Simulation summary

YPdHgGe₂ [I4̄m2, no. 119] by MACE-MPA-0 (machine-learned potential) → volume of the unit cell (10 atoms) 202.9 Å³
Bi2InSe4I [C2/m] by HSEsol → unit cell volume 461.9 Å³, number of atoms in the cell 16
Rh₅Zn₂SiB₂ [P4/mbm, no. 127] by r2SCAN → cell volume 241.2 Å³, number of formula units Z 2
SrCaTe₂ [R3̄m, no. 166] by optB88-vdW → unit cell volume (hexagonal axes) 419.0 Å³, number of formula units Z 3, volume per atom 34.91 Å³
CsRbIrGe [P3m1] by r2SCAN → unit cell volume (Z = 1) 147.0 Å³, volume per atom 36.76 Å³
Cu₂InAlS₄ [I4̄2m, no. 121] by HISS → cell volume V 316.5 Å³, number of formula units Z 2
Mg₂PdSb [F4̄3m, no. 216] by r2SCAN → volume of the unit cell (Z = 4) 313.9 Å³
Co2AgAl3 [P4/mmm] by mBEEF → unit cell volume 76.22 Å³, number of formula units Z 1